r²SCAN predicts that strontium titanium iridium oxide (Sr₂TiIrO₆) in C2/m has a magnetic moment of 0.10 μ_B/atom. GGA-PBEsol predicts that SrTeF₆ in C2/m has a lowest optical phonon frequency at Γ (imaginary shown as negative) of 15.32 1/cm, a mean clamped-ion dielectric constant of 2.144 and a n_avg (long-wavelength limit, mean over directions) of 1.464. r²SCAN with spin–orbit coupling gives sodium yttrium zinc chloride (NaYZnCl₆) in P-31c a valence-band spin-splitting energy of 0.00 meV, a k-linear spin-splitting coefficient of the valence band of 0.00 eV Å, a conduction-band spin splitting Δc of 0.00 meV and a CB spin-splitting coefficient α of 0.00 eV Å. r²SCAN with spin–orbit coupling gives high-temperature barium metasilicate a valence-band spin-splitting energy of 16 meV, a k-linear spin-splitting coefficient of the valence band of 0.31 eV Å and a conduction-band spin splitting Δc of 0.00 meV. HSE gives Fr₂TeCl₆ in Fm-3m (+1.6% (110) biaxial strain) an average volume per atom of 36.5 A^3/atom. r²SCAN+rVV10 predicts that amorphous Ge27Ga14Si13Te46 (remark: a learned potential made the glass) has a specific mass of 5.04 g/cm^3. GGA-PBEsol gives MgY2SnO6 in R-3 a conduction-band effective mass of 0.43 m0. r²SCAN with HSE06 band edges predicts that an Al-for-Zn substitution (Al_Zn) in BaZn(BO₃)F in P-6 (under the most favorable growth conditions for the defect) has a defect formation energy E^f for a mid-gap Fermi level of -0.26 eV. HSE gives Al₄PAsSb₂ in Cm (uniaxially strained by -1.5% along [001]) a conduction-band effective mass of 0.34 m0. HSE predicts that Sr₃SnAt₂ in Immm has a calculated direct band gap of 0.33 eV, a calculated Eg^SOC of 0.29 eV and a calculated direct band gap with SOC of 0.29 eV. r²SCAN+U predicts that copper uranium oxide (CuU₃O₁₀) in P-1 has a Néel transition temperature of 9.3 K, a TMF of 19 K, a paramagnetic Curie temperature θp of 7.2 K, an energy width of the spin-wave spectrum of 16 meV, a maximum magnon velocity v_max of 5.2 km/s and a velocity of the slowest spin waves of 0.32 km/s. r²SCAN predicts that Ba3Sr3Mo2N8 in P212121 has an E_hull of 0.0 meV atom⁻¹, an atomisation energy per atom of 4.94 eV/atom and a volumetric mass density of 5.16 g/cm^3. r²SCAN+rVV10 predicts that rubidium copper cadmium selenide (RbCuCdSe₂) in Cmme has an effective electron mass in the b direction of 0.22 m0, a me* along a of 0.34 m0 and an electron effective mass along c of 0.37 m0. r²SCAN+rVV10 gives CuGaTeSe in Cc (evaluated at temperature T = 300 K) an ω at 50% κph accumulation of 35 1/cm and an ω at 90% κph accumulation of 76 1/cm. r²SCAN gives Cr3Si-type Mo₃Sn a rigidity modulus of 112 GPa and a Young modulus of 288 GPa. r²SCAN gives LaPtZn₂ intermetallic in Cmcm an elastic stiffness constant C11 of 140 GPa, an elastic stiffness constant C12 of 69.2 GPa, an elastic stiffness constant C13 of 98.5 GPa, an elastic stiffness constant C22 of 133 GPa, an elastic stiffness constant C23 of 42.2 GPa and an elastic stiffness constant C33 of 88.9 GPa.